DFT results

| crystal | space group | functional | result |
|---|---|---|---|
| Cs2SnI6 | Fm-3m, #225 | DFT (PBE) | unit-cell volume (Z = 4) 1747 Å³; volume per atom 48.51 Å³ |
| Mg4PbSiO8 | F-43m | PET-OMat-S (machine-learned potential) | unit-cell volume (Z = 4) 622.6 Å³ |